Task: estimate the r²SCAN result for ZnInF3 (No. 221).
Answer: B0 86 GPa

Q: What does r2SCAN+rVV10 give for NiGa2S4 (P-3m1)?
A: The B0 is 46 GPa.

Q: What does r²SCAN give for Ba5Sr3 (No. 25)?
A: The B0 is 10 GPa.

Task: estimate the PET-OMAD-S (machine-learned potential) result for Ca2Ir4ZnGe3 (P-4m2).
Answer: B0 141 GPa

Task: estimate the r²SCAN result for Nb6Cr5Al (No. 71).
Answer: B0 158 GPa

Q: What does r²SCAN give for ZrRh4Zn2Ga (No. 123)?
A: The B0 is 198 GPa.

Q: What does r²SCAN give for Ti2FeSi2 (No. 12)?
A: The B0 is 149 GPa.

Q: What does r²SCAN give for DyIr2Si2 (No. 139)?
A: The B0 is 191 GPa.

Q: What does PET-MAD-S 1.6 (machine-learned potential) give for HfGaAl (No. 129)?
A: The B0 is 115 GPa.

Task: estimate the r²SCAN result for Bi2Cu2O2TeSe (P4mm).
Answer: B0 80 GPa

Q: What does r²SCAN give for Ta2Bi2N (No. 164)?
A: The B0 is 51 GPa.

Task: estimate the PBEsol result for TaMn3Ge2C2 (No. 156).
Answer: B0 202 GPa

Task: estimate the r²SCAN result for BaTi2O5 (No. 62).
Answer: B0 108 GPa

Q: What does r²SCAN give for WNi6Sb (No. 25)?
A: The B0 is 226 GPa.

Q: What does PBEsol give for AuSiP2 (No. 115)?
A: The B0 is 103 GPa.

Q: What does r²SCAN give for LaMoN3 (No. 161)?
A: The B0 is 150 GPa.